Simulation summary

r²SCAN run on HgZn4Cl6 (space group P-4m2), wavelength: 633, thickness: 10 finished: reflectance contrast between polarisations at 633 nm = 69 points
r²SCAN run on CaPd2Si2 (space group I4/mmm) finished: reflectance contrast between polarisations at 633 nm = 12 points, imaginary part of the interband dielectric function averaged over 800–2500 nm = 31.1, spectrally averaged (700–1350 nm) volume-normalised absorption of a small nanosphere in water = 5.4 μm² per μm³, spectrally averaged (400–700 nm) volume-normalised absorption of a small nanosphere in water = 32.4 μm² per μm³
GGA-PBEsol run on LiCaHg (space group P-6m2), wavelength: 633, thickness: 10 finished: reflectance contrast between polarisations at 633 nm = 0 points